Computed values

Compound & Space group & Method & Result \\
\hline
InGa$_{3}$P$_{4}$ (indium gallium phosphide) & Amm2 & PBE+D3 & unit-cell volume 351.8 Å³; number of formula units Z 2 \\
Sr3Al2O6 & R-3c & PBEsol & unit-cell volume (hexagonal axes) 990.9 Å³; number of atoms in the cell 66; volume per atom 15.01 Å³ \\